Computed values

r²SCAN predicts that Pd1 Si2 Ti1 (P4/mmm) has a near-Fermi-level density of states (DOS, window half-width ≈ 0.2 eV) of 0.446 states/eV per atom and an avg. Fermi velocity vF of 4.621 10⁵ m/s.